Crystal & Symmetry & Method & Result \\
\hline
MgZn₃O₄ & #166 & PBEsol & cell volume V (hexagonal axes) 231.6 Å³; number of formula units Z 3; volume per atom 9.651 Å³ \\
Rb₃Cu₂CoF₉ & #8 & r²SCAN+U & cell volume V (Z = 2) 418.2 Å³ \\